Simulation summary

At the r²SCAN level, a dilute Cu solute in Zr21Si6C6N22 in P-3m1 shows a heat of solution of Cu of 2.11 eV, a heat of solution of Cu at saturation of 2.31 eV and a change of volume by one atom of Cu of -1.5 Å³.
At the DFT-LDA level, Cu at infinite dilution in orthorhombic C₃Mg₂N₇Sc₂Zr₆ in No. 65 shows a heat of solution of Cu of 2.95 eV, a heat of solution of Cu at saturation of 3.19 eV, a change of volume by one atom of Cu of 10.2 Å³ and an excess of the heat at saturation over that from the element of 0.24 eV.